Computed values

When FeTi2Hf8Ge7 (space group P-31m) is calculated with PBE, the unit cell volume (18 atoms) is 321.1 Å³.
When Co6Ti2B (space group Fm-3m) is calculated with PET-OMat-S (machine-learned potential), the unit cell volume (Z = 4) is 393.9 Å³.
When AlPt2USi (space group P4/nmm) is calculated with r2SCAN, the unit cell volume (10 atoms) is 179.7 Å³.
When Zn4Cu4Y3 (space group Immm) is calculated with r2SCAN, the unit cell volume is 397.8 Å³ and the number of atoms in the cell is 22.
When K3Tb(PO4)2 (space group P21/m) is calculated with r2SCAN, the unit cell volume (Z = 2) is 388.9 Å³ and the volume per atom is 13.89 Å³.
When CuNpPO (space group P4/nmm) is calculated with SevenNet-0 (machine-learned potential), the unit cell volume is 116.9 Å³ and the number of formula units Z is 2.
When AlTi2Hf (space group P4/mmm) is calculated with r2SCAN, the unit cell volume is 71.64 Å³ and the number of formula units Z is 1.
When Y2Ca5O7 (space group I4/mmm) is calculated with HSE06, the unit cell volume (Z = 2) is 384.2 Å³ and the volume per atom is 13.72 Å³.
When Ta2Sr2O7 (space group C2/m) is calculated with HSE03+SOC, the unit cell volume (22 atoms) is 392.3 Å³.
When Ba2Te2SeS (space group P1) is calculated with optB88-vdW, the unit cell volume is 222.6 Å³ and the number of formula units Z is 1.
When Ag5Pd2 (space group C2/c) is calculated with PBEsol, the unit cell volume (Z = 4) is 447.7 Å³ and the volume per atom is 15.99 Å³.
We ran HSE06 on cubic perovskite SnCaO3 (space group Pm-3m) and found that its unit cell volume is 64.84 Å³, its number of atoms in the cell is 5 and its volume per atom is 12.97 Å³.
We ran vdW-DF-cx on AlIn4AsSb4 (space group R3m) and found that its unit cell volume (hexagonal axes, 30 atoms) is 991.4 Å³.
When WS2 (space group P-6m2) is calculated with HSE06+D3, the unit cell volume is 55.11 Å³ and the number of atoms in the cell is 3.
We ran PBE+D3(BJ) on AlInNSb (space group P3m1) and found that its unit cell volume is 86.91 Å³ and its number of atoms in the cell is 4.
When InAlPAs (space group P-4m2) is calculated with r2SCAN, the unit cell volume is 193.5 Å³ and the number of formula units Z is 2.
When Ta2Os3IrZn2 (space group P4/mmm) is calculated with r2SCAN, the unit cell volume is 119.0 Å³ and the number of atoms in the cell is 8.
When Ru4NbSc (space group F-43m) is calculated with HSE06, the unit cell volume is 371.5 Å³ and the number of atoms in the cell is 24.
We ran r2SCAN on ZnIrNiMg (space group F-43m) and found that its unit cell volume is 213.3 Å³ and its number of atoms in the cell is 16.
We ran r2SCAN on ScSbO4 (space group Cmmm) and found that its unit cell volume is 142.3 Å³, its number of atoms in the cell is 12 and its volume per atom is 11.86 Å³.
We ran SCAN+rVV10 on Pd2PtTeS5 (space group Cm) and found that its unit cell volume (18 atoms) is 342.0 Å³ and its volume per atom is 19.00 Å³.
We ran r2SCAN on moganite (SiO2) and found that its unit cell volume (Z = 12) is 455.0 Å³.
We ran r2SCAN on Li2PO2N (space group Cmc21) and found that its unit cell volume (24 atoms) is 228.2 Å³.
When SnBi2Te4 (space group R-3m) is calculated with r²SCAN+rVV10, the unit cell volume (hexagonal axes) is 725.8 Å³, the number of atoms in the cell is 21 and the volume per atom is 34.56 Å³.
When Al4Ru2PtCo (space group P4mm) is calculated with r2SCAN, the unit cell volume is 104.4 Å³ and the number of atoms in the cell is 8.
We ran r²SCAN+rVV10 on K2Si2O5 (space group C2/c) and found that its unit cell volume is 1143 Å³ and its number of atoms in the cell is 72.
We ran PBEsol on Ag3Au2Zn (space group P4/mmm) and found that its unit cell volume (6 atoms) is 98.32 Å³.
We ran r²SCAN+rVV10 on C10H4O2S4 (space group P-1) and found that its unit cell volume (Z = 2) is 503.2 Å³.
When Ru3Co8Mg (space group P-3m1) is calculated with PBEsol, the unit cell volume is 140.2 Å³ and the number of atoms in the cell is 12.
We ran rev-vdW-DF2 on InAl3Se4 (space group Cm) and found that its unit cell volume is 839.9 Å³ and its number of atoms in the cell is 32.
When γ-Sr2GeSe4 is calculated with r2SCAN, the unit cell volume (Z = 4) is 825.6 Å³.
We ran rVV10 on Al2Zn2S2Se3 (space group P-3m1) and found that its unit cell volume is 198.1 Å³, its number of atoms in the cell is 9 and its volume per atom is 22.01 Å³.